Ba2CuGaS4 (P21/m) by r²SCAN → vibrational contribution to the entropy at 50 K 41.6 J/(mol K), vibrational contribution to the entropy at 100 K 112.0 J/(mol K), vibrational contribution to the entropy at 200 K 218.4 J/(mol K), vibrational contribution to the entropy at 298 K 291.2 J/(mol K), vibrational contribution to the entropy at 600 K 425.6 J/(mol K), vibrational contribution to the entropy at 1000 K 526.4 J/(mol K)
MoSeCl (F-43m) by r2SCAN+rVV10, harmonic → ratio of the frequencies just above and just below the lowest phonon gap in r2SCAN (1 for a gapless spectrum) 1.15, E_ZPE (r2SCAN) 38.8 meV per atom, S_vib(298 K, r2SCAN) 85.5 J/(mol K)
V3WCN2 (Imm2) by PBEsol+DMFT → Sommerfeld constant 13.447 mJ/(mol K²)
Ti2Si (I4/mcm) by r²SCAN → isobaric heat capacity at room temperature 66.6 J/(mol K), specific heat capacity at room temperature 0.537 J g⁻¹ K⁻¹, electronic heat capacity 0.9 J/(mol K)
Sc2PdAl8 (P4/mmm) by r²SCAN → energy above the ground-state hull 11 meV per atom, E_coh 4.24 eV/atom, total density of states (TDOS) at EF 0.29 per eV per atom, bare linear specific-heat coefficient γb 7.5 mJ/(mol K²), theoretical density 3.63 g/cm³
Au-alloyed Ag5Zn8 (Au site fraction 3/10 on the Ag sublattice) by r²SCAN → reaction volume change ΔV/V0 (elements → compound) -0.857 %, heat of formation (ΔH_form) -0.0926 eV/atom, reaction energy for formation from competing phases 0.0070 eV/atom
barium sulfite (BaSO3) (P21/m, monoclinic) by r²SCAN → frequency of the lowest Γ-point optical mode (negative values denote imaginary frequencies) 77.88 1/cm, coefficient of linear expansion at room temperature averaged over the three principal axes 17.95 ppm/°C, thermodynamic Grüneisen parameter γth at room temperature 1.540, Cp(300 K) 94.80 J/(mol K), 298.15 K entropy 119.35 J/(mol K)
Zr2MnZn (P4/mmm), at 5 GPa by PBEsol+DMFT → Sommerfeld constant 10.516 mJ/(mol K²)